Calculated properties

Formula; Symmetry; Functional; Remark; Result
AgCuHgGeS4; I-4; r²SCAN + spin-orbit coupling; The undoped crystal's own electrons and holes change the coefficient by 10 μV/K or more up to 10¹⁸ per cm³ at 300 K, up to 10¹⁹ at 600 K and up to 10²⁰ at 900 K, and the second set's often at heavier doping and lower temperature too. Those values, of which some even have their sign reversed, hang on the gap, and on giving electrons and holes the same relaxation time. r2SCAN usually makes a gap too narrow. HSE06 gives these bands a gap of 1.03 eV; "σaa/τ at zero doping and T = 300 K 0.011 ×10¹⁸ per Ω m s; σaa/τ at zero doping and T = 600 K 0.36 ×10¹⁸ per Ω m s; σaa/τ at zero doping and T = 900 K 1.4 ×10¹⁸ per Ω m s; intrinsic c-axis conductivity per unit relaxation time (σc/τ) at room temperature 0.0091 ×10¹⁸ per Ω m s; intrinsic c-axis conductivity per unit relaxation time (σc/τ) at T = 600 K 0.32 ×10¹⁸ per Ω m s; intrinsic c-axis conductivity per unit relaxation time (σc/τ) at T = 900 K 1.2 ×10¹⁸ per Ω m s"
litharge (PbO); -; HSE06 + spin-orbit coupling; -; intrinsic conductivity per unit relaxation time (σ/τ) at T = 900 K 0.00011 ×10¹⁸ per Ω m s
orthorhombic Sb2Se3; -; HSE06 + spin-orbit coupling; -; "σaa/τ at zero doping and T = 900 K 0.00072 ×10¹⁸ per Ω m s; ratio of b-axis electrical conductivity to relaxation time at 900 K without doping 0.0095 ×10¹⁸ per Ω m s; intrinsic c-axis conductivity per unit relaxation time (σc/τ) at T = 900 K 0.0035 ×10¹⁸ per Ω m s"
BiTeCl; P63mc; HSE06 + spin-orbit coupling; -; "σaa/τ at zero doping and T = 600 K 0.0024 ×10¹⁸ per Ω m s; σaa/τ at zero doping and T = 900 K 0.051 ×10¹⁸ per Ω m s; intrinsic c-axis conductivity per unit relaxation time (σc/τ) at T = 600 K 0.00074 ×10¹⁸ per Ω m s; intrinsic c-axis conductivity per unit relaxation time (σc/τ) at T = 900 K 0.013 ×10¹⁸ per Ω m s"
BaSrGaGeN; P21/m; r²SCAN + spin-orbit coupling; The undoped crystal's own electrons and holes change the coefficient by 10 μV/K or more up to 10¹⁹ per cm³ at 300 K, up to 10²⁰ at 600 K and up to 10²⁰ at 900 K, and the second set's often at heavier doping and lower temperature too. Those values hang on the gap, and on giving electrons and holes the same relaxation time. r2SCAN usually makes a gap too narrow. HSE06 gives these bands a gap of 0.37 eV; "intrinsic electrical conductivity in the most conductive direction divided by the relaxation time at room temperature 1.1 ×10¹⁸ per Ω m s; intrinsic electrical conductivity in the most conductive direction divided by the relaxation time at 600 K 7.4 ×10¹⁸ per Ω m s; intrinsic electrical conductivity in the most conductive direction divided by the relaxation time at 900 K 17 ×10¹⁸ per Ω m s; electrical conductivity divided by relaxation time (undoped, second-best conducting axis, 300 K) 0.25 ×10¹⁸ per Ω m s; electrical conductivity divided by relaxation time (undoped, second-best conducting axis, 600 K) 1.6 ×10¹⁸ per Ω m s; electrical conductivity divided by relaxation time (undoped, second-best conducting axis, 900 K) 3.6 ×10¹⁸ per Ω m s"
PdS2; C2/m; HSE06 + spin-orbit coupling; -; "intrinsic electrical conductivity in the most conductive direction divided by the relaxation time at 600 K 0.0051 ×10¹⁸ per Ω m s; intrinsic electrical conductivity in the most conductive direction divided by the relaxation time at 900 K 0.13 ×10¹⁸ per Ω m s; electrical conductivity divided by relaxation time (undoped, second-best conducting axis, 600 K) 0.0034 ×10¹⁸ per Ω m s; electrical conductivity divided by relaxation time (undoped, second-best conducting axis, 900 K) 0.095 ×10¹⁸ per Ω m s; undoped σ/τ along the least conducting axis at 600 K 0.0016 ×10¹⁸ per Ω m s; undoped σ/τ along the least conducting axis at 900 K 0.044 ×10¹⁸ per Ω m s"
Se2S; C2; r²SCAN + spin-orbit coupling; -; "intrinsic electrical conductivity in the most conductive direction divided by the relaxation time at 900 K 0.0034 ×10¹⁸ per Ω m s; electrical conductivity divided by relaxation time (undoped, second-best conducting axis, 900 K) 0.0017 ×10¹⁸ per Ω m s; undoped σ/τ along the least conducting axis at 900 K 0.0013 ×10¹⁸ per Ω m s"
BaSb; P-62m; HSE06 + spin-orbit coupling; -; "intrinsic conductivity per unit relaxation time (σ/τ) at room temperature 0.00011 ×10¹⁸ per Ω m s; intrinsic conductivity per unit relaxation time (σ/τ) at T = 600 K 0.042 ×10¹⁸ per Ω m s; intrinsic conductivity per unit relaxation time (σ/τ) at T = 900 K 0.41 ×10¹⁸ per Ω m s"
Ba4AsPO; Cmcm; r²SCAN + spin-orbit coupling; The undoped crystal's own electrons and holes change the coefficient by 10 μV/K or more up to 10¹⁸ per cm³ at 900 K, and the second set's often at heavier doping and lower temperature too. Those values hang on the gap, and on giving electrons and holes the same relaxation time. r2SCAN usually makes a gap too narrow. HSE06 gives these bands a gap of 1.19 eV; "σaa/τ at zero doping and T = 600 K 0.00073 ×10¹⁸ per Ω m s; σaa/τ at zero doping and T = 900 K 0.029 ×10¹⁸ per Ω m s; ratio of b-axis electrical conductivity to relaxation time at 600 K without doping 0.00020 ×10¹⁸ per Ω m s; ratio of b-axis electrical conductivity to relaxation time at 900 K without doping 0.0080 ×10¹⁸ per Ω m s; intrinsic c-axis conductivity per unit relaxation time (σc/τ) at T = 600 K 0.00073 ×10¹⁸ per Ω m s; intrinsic c-axis conductivity per unit relaxation time (σc/τ) at T = 900 K 0.029 ×10¹⁸ per Ω m s"
ScNbCo2Bi2; Pmn21; HSE06 + spin-orbit coupling; -; "σaa/τ at zero doping and T = 600 K 0.00066 ×10¹⁸ per Ω m s; σaa/τ at zero doping and T = 900 K 0.030 ×10¹⁸ per Ω m s; ratio of b-axis electrical conductivity to relaxation time at 600 K without doping 0.00018 ×10¹⁸ per Ω m s; ratio of b-axis electrical conductivity to relaxation time at 900 K without doping 0.0096 ×10¹⁸ per Ω m s; intrinsic c-axis conductivity per unit relaxation time (σc/τ) at T = 600 K 0.00047 ×10¹⁸ per Ω m s; intrinsic c-axis conductivity per unit relaxation time (σc/τ) at T = 900 K 0.024 ×10¹⁸ per Ω m s"
Sn3SeS2; P-3m1; r²SCAN + spin-orbit coupling; The undoped crystal's own electrons and holes change the coefficient by 10 μV/K or more up to 10¹⁹ per cm³ at 300 K, up to 10²⁰ at 600 K and up to 10²⁰ at 900 K, and the second set's often at heavier doping and lower temperature too. Those values, of which some even have their sign reversed, hang on the gap, and on giving electrons and holes the same relaxation time. r2SCAN usually makes a gap too narrow. HSE06 gives these bands a gap of 0.16 eV; "intrinsic conductivity per unit relaxation time (σ/τ) at T = 600 K 5.7 ×10¹⁸ per Ω m s; intrinsic conductivity per unit relaxation time (σ/τ) at T = 900 K 14 ×10¹⁸ per Ω m s"
Ba2ZnBi2; Ibam; HSE06 + spin-orbit coupling; -; "σaa/τ at zero doping and T = 300 K 3.5 ×10¹⁸ per Ω m s; σaa/τ at zero doping and T = 600 K 5.6 ×10¹⁸ per Ω m s; σaa/τ at zero doping and T = 900 K 8.5 ×10¹⁸ per Ω m s; ratio of b-axis electrical conductivity to relaxation time at room temperature without doping 6.0 ×10¹⁸ per Ω m s; ratio of b-axis electrical conductivity to relaxation time at 600 K without doping 8.6 ×10¹⁸ per Ω m s; ratio of b-axis electrical conductivity to relaxation time at 900 K without doping 11 ×10¹⁸ per Ω m s"